Task: estimate the DFT (r2SCAN) result for Li3Pd3Al2 [R3m].
Answer: resistivity × MFP, worst axis 12.0 ×10⁻¹⁶ Ω m²

Task: estimate the DFT (r2SCAN) result for Rh5InAl4 [P4/mmm].
Answer: resistivity × MFP, worst axis 19.2 ×10⁻¹⁶ Ω m²

Task: estimate the DFT (r2SCAN) result for LaNiAu [P2_1/c].
Answer: resistivity × MFP, worst axis 27.2 ×10⁻¹⁶ Ω m²

Task: estimate the r2SCAN+rVV10 result for La6Ge2SbTe3 [C2/m].
Answer: resistivity × MFP, worst axis 60.2 ×10⁻¹⁶ Ω m²

Task: estimate the DFT (r2SCAN) result for Th3Tl5 [Cmcm].
Answer: resistivity × MFP, worst axis 29.6 ×10⁻¹⁶ Ω m²

Q: What does DFT (r2SCAN) give for V2NiAl [P4/mmm]?
A: The resistivity × MFP, worst axis is 12.6 ×10⁻¹⁶ Ω m².

Q: What does DFT (r2SCAN) give for RhIr3Al4 [I4/mmm]?
A: The resistivity × MFP, worst axis is 26.6 ×10⁻¹⁶ Ω m².

Task: estimate the DFT (r2SCAN) result for Sc2RuAg2 [I4/mmm].
Answer: resistivity × MFP, worst axis 19.1 ×10⁻¹⁶ Ω m²

Task: estimate the DFT (r2SCAN) result for Ti4In2CN [P-3m1].
Answer: resistivity × MFP, worst axis 53.4 ×10⁻¹⁶ Ω m²

Task: estimate the DFT (r2SCAN) result for URhGa5 [P4/mmm].
Answer: resistivity × MFP, worst axis 26.9 ×10⁻¹⁶ Ω m²

Q: What does DFT (r2SCAN) give for LaNiRuB2 [I-4m2]?
A: The resistivity × MFP, worst axis is 20.2 ×10⁻¹⁶ Ω m².

Q: What does DFT (r2SCAN) give for La2ZnIn [P4/mmm]?
A: The resistivity × MFP, worst axis is 22.7 ×10⁻¹⁶ Ω m².